DFT results

formula & symmetry & method & result \\
\hline
hexagonal Al3TiZr2 & P63/mmc & r²SCAN+SOC & magnetic anisotropy constant 0.059 MJ/m³; magnetic anisotropy energy 0.041 meV per magnetic atom; spin magnetisation 0.09 T \\
Hf5FeRh4 & P4/mmm & r²SCAN+SOC & magnetic anisotropy constant 0.21 MJ/m³; magnetic anisotropy energy 0.22 meV per magnetic atom \\
orthorhombic FePd2Pt3 & Cmmm & r²SCAN+SOC & magnetic anisotropy constant 5.33 MJ/m³; magnetic anisotropy energy 2.9 meV per magnetic atom; magnetic anisotropy field 20 T; magnetic hardness parameter 3.84; bound on the energy product 90 kJ/m³; spin magnetisation 0.67 T \\
tetragonal GeMgMn & P4/nmm & r²SCAN+SOC & magnetic anisotropy constant 0.53 MJ/m³; magnetic anisotropy energy 0.17 meV per magnetic atom \\
orthorhombic Ga5Ir6Mn & Cmmm & r²SCAN+SOC & magnetic anisotropy constant 0.67 MJ/m³; magnetic anisotropy energy 0.69 meV per magnetic atom; magnetic anisotropy field 5.0 T; magnetic hardness parameter 2.76; bound on the energy product 22 kJ/m³; spin magnetisation 0.33 T \\
monoclinic CrRhV3 & C2/m & r²SCAN+SOC & magnetic anisotropy constant 0.041 MJ/m³; magnetic anisotropy energy 0.0042 meV per magnetic atom; spin magnetisation 0.11 T \\
monoclinic FeO4Ta & C2/m & r²SCAN+SOC & magnetic anisotropy constant 0.27 MJ/m³; magnetic anisotropy energy 0.13 meV per magnetic atom \\
monoclinic Ni3Rh & C2/m & r²SCAN+SOC & magnetic anisotropy constant 0.48 MJ/m³; magnetic anisotropy energy 0.035 meV per magnetic atom; magnetic anisotropy field 1.5 T; magnetic hardness parameter 0.97; bound on the energy product 128 kJ/m³; spin magnetisation 0.80 T \\
tetragonal FeRhV4 & P4/mmm & r²SCAN+SOC & magnetic anisotropy constant -0.29 MJ/m³; magnetic anisotropy energy -0.029 meV per magnetic atom; spin magnetisation 0.17 T \\
tetragonal FePt9Rh2 & P4/mmm & r²SCAN+SOC & magnetic anisotropy constant 1.33 MJ/m³; magnetic anisotropy energy 1.5 meV per magnetic atom \\
tetragonal BiMnNa & P4/nmm & r²SCAN+SOC & magnetic anisotropy constant 4.24 MJ/m³; magnetic anisotropy energy 2.0 meV per magnetic atom \\
triclinic Fe2Mo3NaO12 & P-1 & r²SCAN+SOC & magnetic anisotropy constant 0.54 MJ/m³; magnetic anisotropy energy 0.44 meV per magnetic atom \\
Ni8Pt & I4/mmm & r²SCAN+SOC & magnetic anisotropy constant -0.97 MJ/m³; magnetic anisotropy energy -0.076 meV per magnetic atom; spin magnetisation 0.73 T \\
orthorhombic Ni3Pd3Pt2 & Immm & r²SCAN+SOC & magnetic anisotropy constant 0.18 MJ/m³; magnetic anisotropy energy 0.041 meV per magnetic atom; spin magnetisation 0.48 T \\
Li3Fe2(PO4)3 & R-3 & r²SCAN+SOC & magnetic anisotropy constant -0.053 MJ/m³; magnetic anisotropy energy -0.037 meV per magnetic atom \\
orthorhombic Fe6NiPt & Cmmm & r²SCAN+SOC & magnetic anisotropy constant 2.18 MJ/m³; magnetic anisotropy energy 0.19 meV per magnetic atom; magnetic anisotropy field 2.5 T; magnetic hardness parameter 0.75; bound on the energy product 964 kJ/m³; spin magnetisation 2.20 T \\
cubic FeTa2W & Fm-3m & r²SCAN+SOC & magnetic anisotropy constant -2.82 MJ/m³; magnetic anisotropy energy -1.1 meV per magnetic atom \\
KCrGeSe3 & P21/m & r²SCAN+SOC & magnetic anisotropy constant 0.025 MJ/m³; magnetic anisotropy energy 0.023 meV per magnetic atom; spin magnetisation 0.23 T \\
V2Pt9Ga & P4/mmm & r²SCAN+SOC & magnetic anisotropy constant 2.27 MJ/m³; magnetic anisotropy energy 1.3 meV per magnetic atom \\
Co2AlB2 & Cmmm & r²SCAN+SOC & magnetic anisotropy constant 0.13 MJ/m³; magnetic anisotropy energy 0.018 meV per magnetic atom \\
trigonal CsF6KRh & P312 & r²SCAN+SOC & magnetic anisotropy constant -4.42 MJ/m³; magnetic anisotropy energy -5.5 meV per magnetic atom; spin magnetisation 0.06 T \\
rhombohedral Cu2FeS8Zr3 & R-3m & r²SCAN+SOC & magnetic anisotropy constant -0.48 MJ/m³; magnetic anisotropy energy -0.83 meV per magnetic atom \\
rhombohedral MnPdTe2 & R3m & r²SCAN+SOC & magnetic anisotropy constant 1.92 MJ/m³; magnetic anisotropy energy 1.2 meV per magnetic atom; magnetic anisotropy field 11 T; magnetic hardness parameter 3.67; bound on the energy product 36 kJ/m³; spin magnetisation 0.42 T \\
hexagonal AsC2GeMn4 & P-6m2 & r²SCAN+SOC & magnetic anisotropy constant -0.50 MJ/m³; magnetic anisotropy energy -0.071 meV per magnetic atom \\
tetragonal AuCoLa2N & P4/mmm & r²SCAN+SOC & magnetic anisotropy constant 0.42 MJ/m³; magnetic anisotropy energy 0.27 meV per magnetic atom \\
tetragonal Ir5MnTi4 & P4/mmm & r²SCAN+SOC & magnetic anisotropy constant -6.08 MJ/m³; magnetic anisotropy energy -5.6 meV per magnetic atom; spin magnetisation 0.40 T \\
cubic Co2HfMg & Fm-3m & r²SCAN+SOC & magnetic anisotropy constant 4.81 MJ/m³; magnetic anisotropy energy 0.88 meV per magnetic atom \\
tetragonal Fe2Ir9Rh & P4/mmm & r²SCAN+SOC & magnetic anisotropy constant 4.41 MJ/m³; magnetic anisotropy energy 2.3 meV per magnetic atom \\
Fe3Pt2 & I4/mmm & r²SCAN+SOC & magnetic anisotropy constant 4.84 MJ/m³; magnetic anisotropy energy 0.69 meV per magnetic atom; magnetic anisotropy field 7.0 T; magnetic hardness parameter 1.42; bound on the energy product 604 kJ/m³; spin magnetisation 1.74 T \\
tetragonal Co2FeMn & P4/mmm & r²SCAN+SOC & magnetic anisotropy constant -0.071 MJ/m³; magnetic anisotropy energy -0.0051 meV per magnetic atom; spin magnetisation 2.33 T \\
monoclinic Cr2RhRu & Cm & r²SCAN+SOC & magnetic anisotropy constant 1.10 MJ/m³ \\
LaMnNiSi2 & I-4m2 & r²SCAN+SOC & magnetic anisotropy constant -0.59 MJ/m³; magnetic anisotropy energy -0.32 meV per magnetic atom; spin magnetisation 0.54 T \\